Simulation summary

Mg2ZnS3 (Cmc21), ion: Mn2+, site: Zn; r²SCAN+U, scaled to measurement; Mn²⁺ luminescence energy from r2SCAN+U 2.29 eV
CdBeSe2 (Pna2_1); r²SCAN+U, scaled to measurement; Mn²⁺ luminescence energy from r2SCAN+U 2.24 eV
Ca3Zn3Te2O12 garnet; r²SCAN+U, scaled to measurement; Mn²⁺ luminescence energy from r2SCAN+U 2.25 eV
magnesium sulphate (MgSO4) (I4_1/a); r²SCAN+U, scaled to measurement; Mn²⁺ luminescence energy from r2SCAN+U 2.17 eV
Ca2ThMoO4(AsO4)(PO4) (I4_1md); r²SCAN+U, scaled to measurement; Mn²⁺ luminescence energy from r2SCAN+U 2.29 eV